formula	symmetry	case	functional	remark	result
In2CrTe4	P-3m1	at 300 K	r²SCAN+rVV10	metallic, and in good metals electrons carry most of the heat; the lattice part leaves out scattering by electrons, so may be too high	κ_L,a 4.5 W m⁻¹ K⁻¹; κ_L along b 4.5 W m⁻¹ K⁻¹; κ_L,c 0.89 W m⁻¹ K⁻¹
BaPr2ZnS5	I4/mcm	at 300 K	r²SCAN	-	κ_L,a 1.4 W m⁻¹ K⁻¹; κ_L along b 1.4 W m⁻¹ K⁻¹; κ_L,c 1.3 W m⁻¹ K⁻¹
Gd3(BO3)2F3	C2/c	at 300 K	r²SCAN	-	lattice thermal conductivity 1.9 W m⁻¹ K⁻¹; lattice thermal conductivity κ_pure of isotopically pure material 2.0 W m⁻¹ K⁻¹; lattice thermal conductivity at a crystallite size of 100 nm 1.6 W m⁻¹ K⁻¹; lattice contribution to the thermal diffusivity 0.76 mm²/s; constant-volume heat capacity 2.57 MJ/(m³ K); anharmonic phonon linewidth as a percentage of phonon frequency (weighted by heat capacity) 3.4
AgGaSiS4	I-4	at 600 K	r²SCAN	-	lattice thermal conductivity 1.3 W m⁻¹ K⁻¹; lattice thermal conductivity κ_pure of isotopically pure material 1.3 W m⁻¹ K⁻¹; lattice thermal conductivity at a crystallite size of 100 nm 0.94 W m⁻¹ K⁻¹; lattice contribution to the thermal diffusivity 0.73 mm²/s; constant-volume heat capacity 1.80 MJ/(m³ K); anharmonic phonon linewidth as a percentage of phonon frequency (weighted by heat capacity) 5.4